First-principles data

At the PET-OMAD-S (machine-learned potential) level, antiperovskite Sc3BPb shows an aggregate compressional wave velocity V_P of 5.383 km/s, a transverse wave speed c_T in a polycrystalline solid of 3.402 km/s and an elastic-constant Debye temperature T_D of 411.7 K.

According to r2SCAN, MgGe in P4/mmm has a solar absorption efficiency of a flat surface of 17 %, a −Re(ε)/Im(ε) at a wavelength of 633 nm of 8.12, an optical reflectivity at a wavelength of 633 nm of 69 %, a light transmittance τ_v of a layer of thickness 10 nm under daylight illumination of 57 %, a variation of reflectance R with polarisation at 633 nm of 84 points and an E_p,mid/E_p,max of the three principal plasma energies of 1.